Computed values

At the r2SCAN+D3(BJ)-ATM level, RhPdZnGa (space group P4mm) shows a unit cell volume (Z = 1) of 54.57 Å³.
According to DFT (r2SCAN), Y<sub>4</sub>IrGe<sub>8</sub> (space group Pmm2) has a unit cell volume of 271.1 Å³, a number of formula units Z of 1 and a volume per atom of 20.85 Å³.
According to DFT (PBE), Si2N2O (space group Cmc21) has a unit cell volume (Z = 4) of 242.2 Å³.
According to DFT (r2SCAN), PtCo3Ge4 (space group Pm) has a unit cell volume (Z = 1) of 110.0 Å³.